DFT results

When a vacancy of Se next to a vacancy of Zn in zinc-blende ZnSe in F-43m is calculated with DFT-HSE06 (remark: shallow levels aren't counted), the lowest stable charge is -2 e.
We ran DFT-r2SCAN on orthorhombic MgMn4ZnSe6 in Amm2, No. 38 and found that its volume is 24.0 Å³/atom.
We ran r2SCAN+rVV10 on OsBrCl6 in C2/c and found that its mean spins with what they induce (Os) is 3 μB.
When monoclinic CdPSe2S in C2/m, No. 12 is calculated with r2SCAN+rVV10, the layer thickness between outermost nuclei is 3.59 Å, the layer spacing in the crystal is 6.73 Å and the shortest contact between layers is 3.81 Å.